First-principles data

1. Pt$_2$RhSn (P4/mmm, #123): DFT-r2SCAN Drude plasma frequency in the a direction 3.2 eV, plasma energy along the c axis 3.6 eV
2. Nb$_4$CoSi (P4/mcc, #124): DFT-r2SCAN Drude plasma frequency in the a direction 2.5 eV, plasma energy along the c axis 3.1 eV
3. Y$_3$NiPt$_2$Zn$_3$ (P-62m, #189): DFT-r2SCAN free-carrier plasma frequency 4.0 eV, r.m.s. band velocity at the Fermi level 0.40 ×10⁶ m/s, logarithmic average phonon frequency ω$_{log}$ 12 meV, α²F(ω)/ω-weighted RMS phonon energy 14 meV, Eliashberg function moment 2∫ω α²F(ω) dω 110 meV², phonon energy at which the cumulative electron-phonon coupling λ(ω) reaches half its total 12 meV
4. TiNb5Ir2 (P-4m2): PBEsol + SOC free-carrier plasma frequency 4.0 eV, r.m.s. band velocity at the Fermi level 0.42 ×10⁶ m/s, DOS at E$_F$ summed over both spin channels 0.57 per eV per atom, electron–phonon coupling constant λ 0.35, electron-phonon coupling parameter for transport 0.36, λ$_{tr}$-weighted median phonon energy 20 meV
5. Ti$_5$As$_3$ (Pnma, #62): DFT-PBEsol free-carrier plasma frequency 1.6 eV, r.m.s. band velocity at the Fermi level 0.15 ×10⁶ m/s, logarithmic average phonon frequency ω$_{log}$ 18 meV, α²F(ω)/ω-weighted RMS phonon energy 21 meV, Eliashberg function moment 2∫ω α²F(ω) dω 280 meV², phonon energy at which the cumulative electron-phonon coupling λ(ω) reaches half its total 18 meV
6. Sc5Sb4Te (I4/m): DFT-r2SCAN Drude plasma frequency in the a direction 3.1 eV, plasma energy along the c axis 3.2 eV
7. silver subfluoride (Ag2F) (P-3m1): DFT-r2SCAN Drude plasma frequency in the a direction 5.6 eV, plasma energy along the c axis 2.3 eV
8. Y166 (P6/mmm, #191): DFT-PBEsol majority-spin plasma energy 2.1 eV, majority-spin DOS at E$_F$ 0.11 per eV per atom, majority-spin electron–phonon coupling constant λ 0.088, majority-spin transport electron-phonon coupling constant 0.10, Drude plasma energy ħω_p in the minority-spin channel 1.7 eV, Fermi-level DOS of minority-spin electrons 0.24 per eV per atom
9. HfNb15 (Pm-3m): DFT-r2SCAN free-carrier plasma frequency 7.5 eV, r.m.s. band velocity at the Fermi level 0.52 ×10⁶ m/s, logarithmic average phonon frequency ω$_{log}$ 9.9 meV, α²F(ω)/ω-weighted RMS phonon energy 14 meV, Eliashberg function moment 2∫ω α²F(ω) dω 380 meV², phonon energy at which the cumulative electron-phonon coupling λ(ω) reaches half its total 13 meV
10. Ca$_2$PtGe$_3$ (P6/mmm, #191): DFT-r2SCAN free-carrier plasma frequency 3.3 eV, r.m.s. band velocity at the Fermi level 0.64 ×10⁶ m/s, logarithmic average phonon frequency ω$_{log}$ 13 meV, α²F(ω)/ω-weighted RMS phonon energy 17 meV, Eliashberg function moment 2∫ω α²F(ω) dω 84 meV², phonon energy at which the cumulative electron-phonon coupling λ(ω) reaches half its total 11 meV
11. Ca$_6$RhAg$_2$ (P-62m, #189): DFT-r2SCAN free-carrier plasma frequency 2.6 eV, r.m.s. band velocity at the Fermi level 0.42 ×10⁶ m/s, logarithmic average phonon frequency ω$_{log}$ 9.0 meV, α²F(ω)/ω-weighted RMS phonon energy 12 meV, Eliashberg function moment 2∫ω α²F(ω) dω 24 meV², phonon energy at which the cumulative electron-phonon coupling λ(ω) reaches half its total 8.4 meV
12. Co4Pt3 (I4/mmm): DFT-PBEsol majority-spin plasma energy 5.2 eV, majority-spin DOS at E$_F$ 0.19 per eV per atom, majority-spin electron–phonon coupling constant λ 0.14, majority-spin transport electron-phonon coupling constant 0.14, Drude plasma energy ħω_p in the minority-spin channel 3.9 eV, Fermi-level DOS of minority-spin electrons 0.78 per eV per atom